Simulation summary

When Ir1 Mn1 Rh1 V1 (space group Pmmm) is calculated with r2SCAN meta-GGA, the net magnetic moment is 2.13 μB per formula unit.
When Os1 Sb32 Sm16 Zn7 (space group I-42m) is calculated with r2SCAN+rVV10 (remark: 4f moments left out; the magnetic order is undecided), the net magnetic moment is 0.00 μB per formula unit.
When Mn1 O3 Tc1 (space group R3c) is calculated with r2SCAN+U+rVV10, the net magnetic moment is 0.00 μB per formula unit.
We ran r2SCAN+rVV10 on Cs2 I6 Pt1 (space group Fm-3m) and found that its net magnetic moment is 0.00 μB per formula unit.